Simulation summary

tetragonal Zn₂Rh₉Fe [No. 123]; r2SCAN; energy of formation: -0.13 eV/atom
tetragonal SnGaZn₂Pd₄ [No. 123]; r2SCAN; energy of formation: -0.53 eV/atom
tetragonal Ga₂CdZr [No. 123]; r2SCAN; energy of formation: -0.42 eV/atom
Sr3Al3Ge2TaO14 [P321]; WC (remark: doubtful: it includes the strain energy of another functional's geometry); energy of formation: -2.82 eV/atom
monoclinic ZnRb₃B₅O₁₀ [No. 14]; r2SCAN; energy of formation: -2.44 eV/atom
monoclinic La₄S₂TeSeH₄ [No. 12]; r2SCAN+D4 (remark: doubtful: it includes the strain energy of another functional's geometry); energy of formation: -1.78 eV/atom
hexagonal AuBaSi [No. 194]; AM05; energy of formation: -0.60 eV/atom
rock-salt LaP [Fm-3m]; r2SCAN; energy of formation: -1.82 eV/atom; vs expt.: formation enthalpy = -72.2 kcal/mol (NaCl type)
orthorhombic CuSi₂P₃ [No. 36]; HSEsol; energy of formation: -0.27 eV/atom
tetragonal Ta₂Ce₃N₆ [No. 139]; r2SCAN; energy of formation: -1.62 eV/atom
rhombohedral SnLa₂CaO₆ [No. 148]; PBEsol; energy of formation: -2.91 eV/atom
tetragonal SnNbZr [No. 139]; PBEsol; energy of formation: -0.45 eV/atom
monoclinic C₁₃H₂₄OS₂ [No. 4]; r2SCAN+rVV10; energy of formation: -0.17 eV/atom
LaZnO2 [P4/mmm]; r2SCAN; energy of formation: -2.38 eV/atom
tetragonal PdLaSi₃ [No. 107]; r2SCAN; energy of formation: -0.73 eV/atom
tetragonal Al₄SbAsBi₂ [No. 82]; PBEsol; energy of formation: -0.07 eV/atom
monoclinic Zn₂SSe [No. 8], Cm ordered phase, 44% dissimilar pairs; AM05 (remark: doubtful: it includes the strain energy of another functional's geometry); energy of formation: -0.69 eV/atom
K3Mn2HfO6 [C2]; r2SCAN+U; energy of formation: -2.35 eV/atom
orthorhombic tungsten ditelluride [No. 62]; r2SCAN+D4; energy of formation: -0.12 eV/atom; vs expt.: WTe2 (Pmn21): formation enthalpy = -38 kJ/mol (single crystal, 298.15 K, fluorine combustion calorimetry)
orthorhombic AuTi₂N [No. 63]; r2SCAN; energy of formation: -1.26 eV/atom
NiAl0.5Sc0.5 [Pm-3m], random alloy; r2SCAN; energy of formation: -0.55 eV/atom
γ2′-CdAu; r2SCAN; energy of formation: -0.21 eV/atom; vs expt.: CdAu (phase not stated): formation enthalpy = -9.28 kcal/mol, or -0.201 eV/atom (298.15 K)
tetragonal Bi₂Ca₄O [No. 139]; r2SCAN; energy of formation: -1.73 eV/atom
cubic WV₄Mn [No. 216]; MACE-MPA-0 (machine-learned potential); energy of formation: 0.08 eV/atom
tetragonal CoRu₂MgC [No. 123]; HSE06 (remark: doubtful: it includes the strain energy of another functional's geometry); energy of formation: 0.08 eV/atom
orthorhombic NiZrSi₂ [No. 71]; r2SCAN; energy of formation: -0.74 eV/atom
triclinic AuCu₃F₈ [No. 2]; r2SCAN+U; energy of formation: -1.61 eV/atom
Fe4Ni3Pt2 [Imm2]; PET-OMat-S (machine-learned potential); energy of formation: -0.12 eV/atom
rhombohedral Al₇Pd₂La₃ [No. 166]; r2SCAN; energy of formation: -0.71 eV/atom
orthorhombic RhRu₂LaB₂ [No. 65]; r2SCAN; energy of formation: -0.57 eV/atom
CrB-type YGe; optPBE-vdW (remark: doubtful: it includes the strain energy of another functional's geometry); energy of formation: -0.90 eV/atom
tetragonal Rh₄Cr₃Mo [No. 139]; r2SCAN (remark: not the ground state; doubtful: it includes the strain energy of another functional's geometry); energy of formation: 0.02 eV/atom